{"formula": "La1 Ni1 Ru1 Si2", "sg": "#119", "xc": "r2SCAN", "colour CIELAB (L*)": 74, "colour CIELAB (a*)": -3, "colour CIELAB (b*)": 3, "colour CIELAB (C*)": 4}
{"formula": "Cu2 Sc1 Se3", "sg": "#12", "xc": "r2SCAN", "colour CIELAB (L*)": 59, "colour CIELAB (a*)": -1, "colour CIELAB (b*)": -8, "colour CIELAB (C*)": 8}